Calculated properties

r2SCAN run on Hf9Re4Cu (space group P6_3/mmc) finished: energy released on F2 uptake = 10.05 eV per molecule, gravimetric F2 uptake in the first step = 17.3 %